compound	space group	system	method	result
Ba2CrO5	C2/m	P on Cr's site	r2SCAN, against HSE06's band edges	acceptor level position above E_v 0.74 eV; min(E_T − E_V, E_C − E_T) for the deepest defect level 0.74 eV
GaAl3N4	Pm	Zn on Ga's site	r2SCAN, against HSE06's band edges	acceptor level position above E_v 1.20 eV; min(E_T − E_V, E_C − E_T) for the deepest defect level 1.20 eV; defect PL peak position 3.35 eV; classical barrier for nonradiative carrier capture 7.28 eV
ordered In0.5Al0.5P	P-4m2	beryllium atom occupying an aluminum lattice site	r2SCAN, against HSE06's band edges	acceptor level position above E_v 0.10 eV; min(E_T − E_V, E_C − E_T) for the deepest defect level 0.10 eV
ordered Ga0.75Al0.25P	I-42m	oxygen in an interstitial position	r2SCAN, against HSE06's band edges	acceptor level position above E_v 2.09 eV; min(E_T − E_V, E_C − E_T) for the deepest defect level 0.20 eV
C2HfN4	Pbcn	manganese atom occupying a hafnium lattice site	r2SCAN, against HSE06's band edges	acceptor level position above E_v 1.57 eV; min(E_T − E_V, E_C − E_T) for the deepest defect level 1.73 eV; defect PL peak position 1.43 eV; classical barrier for nonradiative carrier capture 0.73 eV